Simulation summary

| Compound | Symmetry | System | Method | Result |
|---|---|---|---|---|
| Ba5Ga2Al3Ge | P-6m2 | - | r2SCAN | states at the Fermi level per eV per atom of its element (Ba 5d) 0.19; states at the Fermi level per eV per atom of its element (Ga 4s) 0.018; states at the Fermi level per eV per atom of its element (Ga 4p) 0.28; states at the Fermi level per eV per atom of its element (Al 3p) 0.19; states at the Fermi level per eV per atom of its element (Ge 4s) 0.002; states at the Fermi level per eV per atom of its element (Ge 4p) 0.38 |
| ZnBe2S3 | Fdd2, #43 | vacant S site, Wyck. 16b, frac. coords. 0.02 0.42 0.62 | r2SCAN with HSE06 band edges | emission width at 300 K (electron capture at charge +2) 0.53 eV |
| Zn2GaO2N | Cmc21 | at 600 K | r2SCAN | frequency below which heat is carried (50%) 66 cm-1; frequency below which heat is carried (90%) 153 cm-1 |
| HS2IO8 | P21/c, #14 | - | r2SCAN+rVV10 | quadrupole coupling size (I) 3552 MHz; highest NQR line (I) 1063 MHz |